- monoclinic Li₂RuNbO₆ (space group Pc, #7), bands: pbesol: PBEsol energy width W of the d bands nearest the Fermi level 2.20 eV, maximum hopping amplitude t_max of the frontier d bands 0.327 eV, spread of the on-site energies of the frontier d orbitals 0.22 eV